Simulation summary

AgCaAs in I4$_{1}$md by DFT (LDA) -> cell volume V 262.6 Å³, number of formula units Z 4
Ni2Se3 in R-3 by DFT-PBEsol -> cell volume (hexagonal axes) 496.8 Å³, number of atoms in the cell 30, volume per atom 16.56 Å³
Ni$_{2}$TaB$_{4}$ in Immm by DFT-PBEsol -> conventional cell volume (Z = 2) 118.9 Å³
Pd$_{3}$Li$_{2}$B in P4$_{3}$32 by revPBE+D3 -> cell volume V (Z = 4) 296.4 Å³